Computed values

According to r2SCAN+rVV10, Sr2N (R-3m, rhombohedral) has a free-carrier plasma frequency of 2.62 eV, a root-mean-square Fermi velocity of 5.14 ×10⁵ m/s, a bulk resistivity × electron mean free path of 36.8 ×10⁻¹⁶ Ω m², a minimum plasma energy ħω_p of 1.00 eV, a ħω_p (max) of 3.13 eV and a resistivity scaling figure of merit ρλ for the best axis of 25.8 ×10⁻¹⁶ Ω m².